Q: What does PBEsol give for BVC2 (P63mc)?
A: The volume of the unit cell is 70.26 Å³ and the number of formula units Z is 2.

Task: estimate the r²SCAN+U+rVV10 result for ZnMnF4 (I41md).
Answer: volume of the unit cell 293.0 Å³ and number of formula units Z 4

Q: What does PBEsol give for MgTiRh4Zn2 (I-4m2)?
A: The volume of the unit cell is 437.4 Å³ and the number of formula units Z is 4.

Task: estimate the LDA result for Sn2PbSi5 (Cm).
Answer: volume of the unit cell (Z = 2) 390.7 Å³

Q: What does HSE06 give for HgZn3S3Te (P3m1)?
A: The volume of the unit cell (8 atoms) is 189.0 Å³.

Q: What does MACE-MPA-0 (machine-learned potential) give for TiCoPtAl (Pmma)?
A: The volume of the unit cell is 110.9 Å³ and the number of formula units Z is 2.

Q: What does r2SCAN give for ordered Ba0.5Sr0.5LaTi2O6 (I4/mmm)?
A: The volume of the unit cell (40 atoms) is 492.5 Å³.

Q: What does MACE-MPA-0 (machine-learned potential) give for MgCu2GeO4 (I-4)?
A: The volume of the unit cell is 197.6 Å³ and the number of formula units Z is 2.